Simulation summary

crystal; space group; functional; result
TaRu; P4/mmm; DFT (r2SCAN); "unit-cell volume 31.40 Å³; number of formula units Z 1"
β-brass (CuZn); Pm-3m; RPBE; "volume of the unit cell (2 atoms) 27.21 Å³; volume per atom 13.60 Å³"
ScYOsMg; F-43m; DFT (r2SCAN); volume of the conventional unit cell (Z = 4) 325.3 Å³
ScAu2; I4/mmm, tetragonal; DFT (PBE); volume of the conventional unit cell (Z = 2) 112.3 Å³